compound	symmetry	theory	remark	result
P1 Ru1 V1	Pnma, orthorhombic	r2SCAN	-	energy above the hull (EAH) 0.0 meV/atom; cohesion energy 5.58 eV per atom; D(E_F) 0.27 per eV per atom; band-structure Sommerfeld coefficient γ_band 1.89 mJ/(mol K²); mass density 7.65 g/cm3
La1 Sb1 Sn2	P4/mmm, tetragonal	r²SCAN+rVV10	-	energy above the hull (EAH) 118 meV/atom; cohesion energy 4.13 eV per atom; D(E_F) 0.59 per eV per atom; band-structure Sommerfeld coefficient γ_band 5.60 mJ/(mol K²); mass density 7.51 g/cm3; formation energy per atom including spin-orbit coupling -0.643 eV per atom
Cr2 Ti1	Fd3̄m, cubic	PBEsol+DMFT	-	electronic heat capacity coefficient 4.509 mJ/(mol K²)
Co1 F5 Y1	C2/c, monoclinic	r²SCAN+U	-	vibrational entropy at 50 K 15.4 J/(mol K); vibrational entropy at 100 K 53.2 J/(mol K); vibrational entropy at 200 K 126.7 J/(mol K); vibrational entropy at 298 K 182.7 J/(mol K); vibrational entropy at 600 K 295.4 J/(mol K); vibrational entropy at 1000 K 382.2 J/(mol K)
Ir1 Mo1 Sr1	P4/nmm, tetragonal	PBEsol+DMFT	-	electronic heat capacity coefficient 7.344 mJ/(mol K²)
Cs3 Er2 I9	P6₃/mmc, hexagonal	r²SCAN+rVV10	-	vibrational entropy at 50 K 246 J/(mol K); vibrational entropy at 100 K 448 J/(mol K); vibrational entropy at 200 K 676 J/(mol K); vibrational entropy at 298 K 813 J/(mol K); vibrational entropy at 600 K 1056 J/(mol K); vibrational entropy at 1000 K 1233 J/(mol K)
Hf1 N2 Nb1 Ti2	Pm, monoclinic	PBEsol+DMFT	-	electronic heat capacity coefficient 7.518 mJ/(mol K²)
Cd1 Hg2 La1	Fm3̄m, cubic	r2SCAN	-	energy above the hull (EAH) 0.0 meV/atom; cohesion energy 2.00 eV per atom; D(E_F) 0.41 per eV per atom; band-structure Sommerfeld coefficient γ_band 3.88 mJ/(mol K²); mass density 10.74 g/cm3; formation energy per atom including spin-orbit coupling -0.558 eV per atom
Al3 Ga1 Mn1	Imma, orthorhombic	PBEsol+DMFT	-	electronic heat capacity coefficient 11.760 mJ/(mol K²)
Ge1 La1 N1 Ru1	P4/nmm, tetragonal	r2SCAN	-	energy above the hull (EAH) 1 meV/atom; cohesion energy 5.63 eV per atom; D(E_F) 0.32 per eV per atom; band-structure Sommerfeld coefficient γ_band 3.04 mJ/(mol K²); mass density 7.78 g/cm3
Al2 Ge1 Mg1 N4	I4̄2m, tetragonal	r2SCAN	-	C_V at 50 K 5.6 J/(mol K); C_V at 100 K 30.4 J/(mol K); C_V at 200 K 86.4 J/(mol K); C_V at 298 K 127.2 J/(mol K); C_V at 600 K 176.0 J/(mol K); C_V at 1000 K 190.4 J/(mol K)
Ca3 In4 La1	P4/mmm, tetragonal	r2SCAN	-	energy above the hull (EAH) 8 meV/atom; cohesion energy 3.07 eV per atom; D(E_F) 0.48 per eV per atom; band-structure Sommerfeld coefficient γ_band 8.96 mJ/(mol K²); mass density 5.15 g/cm3
Mo4 Si3 W1	I4/mcm, tetragonal	r2SCAN	-	energy above the hull (EAH) 4 meV/atom; cohesion energy 5.92 eV per atom; D(E_F) 0.51 per eV per atom; band-structure Sommerfeld coefficient γ_band 9.60 mJ/(mol K²); mass density 9.48 g/cm3; formation energy per atom including spin-orbit coupling -0.350 eV per atom
Co1 Fe1 Mg14 O16	P4/mmm, tetragonal	r²SCAN+U	-	vibrational entropy at 50 K 6 J/(mol K); vibrational entropy at 100 K 51 J/(mol K); vibrational entropy at 200 K 253 J/(mol K); vibrational entropy at 298 K 461 J/(mol K); vibrational entropy at 600 K 938 J/(mol K); vibrational entropy at 1000 K 1325 J/(mol K)
Ni1 Pt1 V1	Pmmm, orthorhombic	r2SCAN	-	energy above the hull (EAH) 39 meV/atom; cohesion energy 5.44 eV per atom; D(E_F) 0.75 per eV per atom; band-structure Sommerfeld coefficient γ_band 5.28 mJ/(mol K²); mass density 13.12 g/cm3; formation energy per atom including spin-orbit coupling -0.437 eV per atom
Mn2Rh5AlB2	P4/mbm	r2SCAN	-	energy above the hull (EAH) 0.0 meV/atom; cohesion energy 5.63 eV per atom; D(E_F) 0.28 per eV per atom; band-structure Sommerfeld coefficient γ_band 6.6 mJ/(mol K²); mass density 9.00 g/cm3
Al2 Ga3 La3 O14 Sn1	P321, trigonal	r2SCAN	-	vibrational entropy at 50 K 39 J/(mol K); vibrational entropy at 100 K 129 J/(mol K); vibrational entropy at 200 K 313 J/(mol K); vibrational entropy at 298 K 467 J/(mol K); vibrational entropy at 600 K 807 J/(mol K); vibrational entropy at 1000 K 1083 J/(mol K)
C1 N1 Ti1 W1	Amm2, orthorhombic	PBEsol+DMFT	-	electronic heat capacity coefficient 6.504 mJ/(mol K²)
amorphous Si70Y30 oxynitride with 31% N	-	r²SCAN+rVV10	a learned potential made the glass	vibrational entropy (300 K) 1.79 k_B per atom; zero-point energy 94.3 meV/atom
Se2 V1	R3m, rhombohedral	PBEsol+DMFT	-	electronic heat capacity coefficient 12.945 mJ/(mol K²)
Hf2ZrN	Cmmm	r2SCAN	-	C_V at 50 K 24.0 J/(mol K); C_V at 100 K 54.0 J/(mol K); C_V at 200 K 77.6 J/(mol K); C_V at 298 K 87.2 J/(mol K); C_V at 600 K 96.0 J/(mol K); C_V at 1000 K 98.4 J/(mol K)
Fe2 O7 Pt2	Fd3̄m, cubic	r²SCAN+U	-	C_V at 50 K 26 J/(mol K); C_V at 100 K 79 J/(mol K); C_V at 200 K 156 J/(mol K); C_V at 298 K 201 J/(mol K); C_V at 600 K 251 J/(mol K); C_V at 1000 K 265 J/(mol K)
non-crystalline SiO₂-P₂O₅-Y₂O₃ (17.2 mol% P₂O₅ and 15.2 mol% Y₂O₃, balance SiO₂)	-	r²SCAN+rVV10	a learned potential made the glass	vibrational entropy (300 K) 1.89 k_B per atom; zero-point energy 97.2 meV/atom
stannite Cu₂CdSnTe₄	-	r²SCAN, harmonic, at constant volume	-	harmonic heat capacity C_V at 298 K (r2SCAN) 193.6 J/(mol K)